compound & symmetry & system & method & Seebeck coefficient α (no doping, 600 K, 1/τ ∝ DOS) [μV/K] \\
\hline
orthorhombic BaIn2Sb4 & Pnma, no. 62 & temperature: 600, bands: hse06 & Boltzmann transport with scattering in proportion to the density of states (r2SCAN's bands fitted to HSE06's, with spin-orbit coupling) & 42 \\